Calculated properties

rhombohedral AlScN2 in R-3m, under uniaxial strain of -2.4% in the [11-20] direction; GGA-PBEsol (remark: without LO-TO splitting); highest Γ-point phonon frequency 695 1/cm
NbRuIrCo in Pmmm, at 6 GPa; HISS (remark: without LO-TO splitting); highest Γ-point phonon frequency 254 1/cm